Q: What does r2SCAN meta-GGA give for ScAgAu2 (Pmmn)?
A: The wavelength (dip in reflectance) is 400 nm and the reflectance (dip in reflectance) is 31 %.

Q: What does r2SCAN meta-GGA give for Hf2SnB (R-3m)?
A: The wavelength (dip in reflectance) is 530 nm and the reflectance (dip in reflectance) is 51 %.

Task: estimate the r2SCAN meta-GGA result for Y2CuAgGa2 (P3m1).
Answer: wavelength (dip in reflectance) 420 nm and reflectance (dip in reflectance) 33 %

Q: What does r2SCAN meta-GGA give for SrAu2Sn2 (P21/m)?
A: The wavelength (dip in reflectance) is 470 nm and the reflectance (dip in reflectance) is 46 %.

Q: What does r2SCAN meta-GGA give for LaPt2Sn2 (P21/m)?
A: The wavelength (dip in reflectance) is 440 nm and the reflectance (dip in reflectance) is 37 %.

Task: estimate the r2SCAN+rVV10 result for La7BiSb2N2 (I4/mmm).
Answer: wavelength (dip in reflectance) 640 nm and reflectance (dip in reflectance) 22 %

Task: estimate the r2SCAN meta-GGA result for Sc2CoAl4Ge2 (I4/mmm).
Answer: wavelength (dip in reflectance) 570 nm and reflectance (dip in reflectance) 44 %

Task: estimate the r2SCAN meta-GGA result for ScPd3Ga2 (P-3m1).
Answer: wavelength (dip in reflectance) 460 nm and reflectance (dip in reflectance) 38 %

Task: estimate the r2SCAN meta-GGA result for Y3NiIn2Ga3 (P-62m).
Answer: wavelength (dip in reflectance) 470 nm and reflectance (dip in reflectance) 48 %

Task: estimate the r2SCAN meta-GGA result for Sr3AuIn3Ge2 (P-62m).
Answer: wavelength (dip in reflectance) 420 nm and reflectance (dip in reflectance) 54 %

Task: estimate the r2SCAN meta-GGA result for Nb3In (Pm-3n).
Answer: wavelength (dip in reflectance) 510 nm and reflectance (dip in reflectance) 53 %

Task: estimate the r2SCAN meta-GGA result for CoMn2S4 (Fd-3m).
Answer: wavelength (dip in reflectance) 650 nm and reflectance (dip in reflectance) 26 %